Simulation summary

We ran PBE on AlLuO₃ (C2/m, no. 12) and found that its cell volume V (Z = 4) is 234.3 Å³.
When Hg₂CdMgS₄ (I4̄2m, no. 121) is calculated with r2SCAN0, the conventional cell volume is 394.3 Å³, the number of formula units Z is 2 and the volume per atom is 24.64 Å³.
When In₂SeS (P3̄m1, no. 164) is calculated with PBE+D3(BJ)-ATM, the unit cell volume (8 atoms) is 224.4 Å³.
When Zn₂Mg₂Sr₂Si₃Ge (C2, no. 5) is calculated with PBEsol, the volume of the conventional unit cell (20 atoms) is 408.5 Å³ and the volume per atom is 20.43 Å³.
When Al₂PAs (P4̄m2, no. 115) is calculated with PET-OMAD-S (machine-learned potential), the cell volume V is 173.1 Å³ and the number of atoms in the cell is 8.
We ran r2SCAN+rVV10 on In₂Zn₂S₅ (R3m, no. 160) and found that its unit cell volume (hexagonal axes) is 588.3 Å³ and its number of atoms in the cell is 27.
When A15 Nb3Pt (Pm-3n) is calculated with HSE06, the cell volume V (Z = 2) is 136.2 Å³.
We ran rSCAN on ZnMgSe₂ (P3m1, no. 156) and found that its cell volume is 97.74 Å³ and its number of formula units Z is 1.
We ran r2SCAN+U on LiVF3 (P6322) and found that its cell volume V is 104.4 Å³ and its number of formula units Z is 2.
When Hf2Ta6SiGe3 (C2) is calculated with PET-OMat-S (machine-learned potential), the unit cell volume is 415.7 Å³ and the number of atoms in the cell is 24.
We ran PBEsol on V4RhPt (F-43m) and found that its unit-cell volume is 313.9 Å³, its number of atoms in the cell is 24 and its volume per atom is 13.08 Å³.
We ran r2SCAN+rVV10 on CuNa₂P (P6₃/mmc, no. 194) and found that its volume of the unit cell (8 atoms) is 142.6 Å³ and its volume per atom is 17.82 Å³.
We ran r2SCAN on YRhGe3 (I4mm) and found that its volume of the unit cell (10 atoms) is 188.7 Å³.
When TaW2Al6 (C222) is calculated with PBEsol, the cell volume V is 280.2 Å³, the number of formula units Z is 2 and the volume per atom is 15.57 Å³.
We ran vdW-DF3-opt1 on Ta3AgAu (I4mm) and found that its cell volume V is 173.0 Å³, its number of formula units Z is 2 and its volume per atom is 17.30 Å³.
We ran r2SCAN+rVV10 on Mg₃MnB₈F₃₂ (C2/m, no. 12) and found that its cell volume is 977.7 Å³ and its number of formula units Z is 2.